{"compound": "C12H18S6", "space_group": "R-3, rhombohedral", "method": "r2SCAN+rVV10", "computed E_g [eV]": 3.66}